DFT results

Formula	Space group	Case	Functional	Remark	Result
cubic GaIr2Zn	Fm-3m	same cell size and shape as ZnCo2Ga	AM05	-	softest optical mode frequency at q = 0 (negative if unstable) 211.4 1/cm
trigonal In6MgCa2	P-3m1	-	HSE12s	-	calculated bandgap energy 0.00 eV
Hf–H-terminated diamond(110) interface	-	-	r2SCAN meta-GGA	-	γ_int 1.01 J/m^2
tetragonal Ga10NiLa2	I4/mmm	-	r2SCAN meta-GGA	metallic, and in good metals electrons carry most of the heat	Wiedemann–Franz estimate of κ_e at T = 300 K 25 W/mK; ratio of bulk modulus to shear modulus 1.84; longitudinal speed of sound 4.48 km s⁻¹; shear wave velocity 2.52 km s⁻¹; mean sound speed 2.80 km s⁻¹; Debye temperature T_D 313 K; κ_ph,min 0.75 W/mK